Q: What does RPBE give for the (001) surface of Mo5Os4Ir15 [C2/m] (remark: on (001), nearest to Ir)?
A: The RPBE dissociative adsorption energy of N₂ (adjacent fragments) is 0.67 eV.